DFT results

GdSbI6 [C2], 155Gd nuclear gamma resonance (NGR) spectrum by r²SCAN+rVV10 → isomer shift δ at the Gd site referred to a source embedded in SmPd3 0.52 mm/s, gadolinium nuclear quadrupole coupling e²Qq 0.27 mm/s, electric field gradient Vzz at Gd 0.62 ×10²¹ V/m², Gd-site field-gradient asymmetry parameter 0.60
Fe5Nb4Ge3 [C2/m], double counting: fixed, bands: pbesol, kelvin: 600 by PBEsol+DMFT at 600 K with a fixed double counting, paramagnetic → DMFT-calculated electronic gap of the paramagnet 0.0 eV, DMFT mass enhancement 1/Z 2.46, Sommerfeld constant per formula unit calculated within DMFT 123.8 mJ/(mol K²), largest persistent on-site moment along one axis in the paramagnetic DMFT solution 1.19 μ_B, highest DMFT-calculated instantaneous local moment along the quantization axis 2.08 μ_B